| compound | space group | theory | stacking period per layer in the parent crystal [angstrom] | minimum interatomic separation between neighbouring layers [angstrom] |
|---|---|---|---|---|
| MnPdO6 | P1 | r²SCAN+rVV10 | 4.29 | 2.73 |